Computed values

## FeB2 [P6/mmm]
LDA results
total spin moment: 0.00 μB per formula unit

## Mn11 N14 W3 [C2, #5]
r²SCAN results
magnetic moment: 0.00 μB per formula unit

## Co1 Fe6 Ni1 Pt2 [P4mm, #99]
MGGAC results
remark: another spin order may be lower
net magnetic moment: 21.04 μB per formula unit

## CaMoO3 [Pnma]
r²SCAN results
total magnetic moment per formula unit: 0.00 μB

## F3 Li1 V1 [R3c, #161]
PBE results
total spin moment: 3.0 μB per formula unit

## Cu2HgO4 [I41/a]
PBE results
net magnetisation per formula unit: 0.00 Bohr magnetons

## I1 In1 O6 Zn1 [P-31c, #163]
r²SCAN+rVV10 results
total spin moment: 0.00 μB per formula unit

## Cr1 O4 Sn1 [Cmmm, #65]
PBEsol results
total magnetic moment: 2.00 μB per formula unit

## Ag1 Eu1 In1 [Imm2, #44]
r²SCAN results
net magnetic moment: 0.00 μB/formula unit

## Al1 Ga1 K2 O4 [C2, #5]
r²SCAN results
total spin moment: 0.00 μB/formula unit

## L12 Mn3Ge [Pm-3m, #221]
PBEsol results
remark: other calculations of this phase find no net moment
magnetic moment: 5.00 μB per formula unit

## As1 Cu1 Li1 O4 [Imma, #74]
r²SCAN results
total magnetic moment per formula unit: 0.00 μB